First-principles data

* tetragonal Mo5Si3 [I4/mcm]: r2SCAN mean coefficient of linear thermal expansion at 1000 K 7.6 10⁻⁶/K, mean coefficient of linear thermal expansion at 1300 K 7.7 10⁻⁶/K